Within MACE-MPA-0+D3(BJ) (machine-learned potential), In₆AlP₅Sb₂ in No. 160 is found to have a volume of the conventional unit cell (hexagonal axes) of 1144 Å³ and a number of formula units Z of 3.
LaHf₄Zn₈ in No. 191 was studied in r2SCAN, where its volume of the unit cell (Z = 1) equals 232.6 Å³ and its volume per atom equals 17.89 Å³.
Within r²SCAN+D3(BJ), Bi₂SeTe₂ in No. 12 is found to have a unit-cell volume of 329.9 Å³ and a number of atoms in the cell of 10.
Within PET-OMAD-S (machine-learned potential), Ti₄HfCN₄ in No. 160 is found to have a cell volume V (hexagonal axes, 30 atoms) of 295.5 Å³ and a volume per atom of 9.850 Å³.
InGaTeO₆ in No. 150 was studied in r2SCAN, where its volume of the conventional unit cell (27 atoms) equals 306.4 Å³.
Within PET-MAD-S 1.6 (machine-learned potential), Pb4Se3Te in C2/m is found to have a unit-cell volume (16 atoms) of 495.5 Å³.
Cs₃Bi₃PaSe₈ in No. 166 was studied in r²SCAN+rVV10, where its cell volume V (hexagonal axes) equals 1592 Å³, its number of formula units Z equals 3 and its volume per atom equals 35.38 Å³.
SnSeTe in No. 164 was studied in LDA, where its volume of the unit cell (6 atoms) equals 164.1 Å³ and its volume per atom equals 27.34 Å³.
Within PBEsol, ordered Cs₀.₅Rb₁.₅S in No. 115 is found to have a unit cell volume (6 atoms) of 233.8 Å³.
Within r2SCAN, Sc₂GaC MAX phase is found to have a cell volume (Z = 2) of 137.9 Å³.
elemental rhodium (Rh) was studied in PET-MAD-S 1.6 (machine-learned potential), where its volume of the conventional unit cell equals 55.01 Å³ and its number of atoms in the cell equals 4.
TaVGe in No. 189 was studied in MACE-MPA-0 (machine-learned potential), where its unit cell volume (9 atoms) equals 136.5 Å³.
BaTiSi₂O₇ in No. 5 was studied in r2SCAN, where its volume of the unit cell equals 274.1 Å³ and its number of atoms in the cell equals 22.
Within r2SCAN, Sr2Cu2ZnO2Se2 in I4/mmm is found to have a cell volume of 302.5 Å³ and a number of atoms in the cell of 18.
Within PBE, cubic Laves phase LuAl2 in Fd-3m is found to have a cell volume (24 atoms) of 465.7 Å³.
Within r2SCAN, Sc₃PdIn₃Ge₂ in No. 189 is found to have a unit cell volume of 180.0 Å³ and a number of atoms in the cell of 9.